{"compound": "trigonal Rh2Ga2Ge", "space_group": "P-3m1", "method": "DFT-r2SCAN", "energy above hull (E_hull) [meV per atom]": 82, "cohesive energy [eV/atom]": 4.59, "total DOS at the Fermi energy [per eV per atom]": 0.45, "γ_band [mJ/(mol K²)]": 5.30, "crystal density [g/cc]": 8.95}
{"compound": "orthorhombic La3PtAu2", "space_group": "Immm", "method": "DFT-r2SCAN", "energy above hull (E_hull) [meV per atom]": 67, "cohesive energy [eV/atom]": 5.01, "total DOS at the Fermi energy [per eV per atom]": 0.61, "γ_band [mJ/(mol K²)]": 8.70, "crystal density [g/cc]": 9.57, "formation energy per atom including spin-orbit coupling [eV/atom]": -0.957}